## ScSnSbS5 [P21/m]
r²SCAN+rVV10 results
cell volume: 1499 Å³
number of atoms in the cell: 64

## BaGe2P2 [P42mc]
r²SCAN+rVV10 results
unit cell volume: 493.8 Å³
number of formula units Z: 4
volume per atom: 24.69 Å³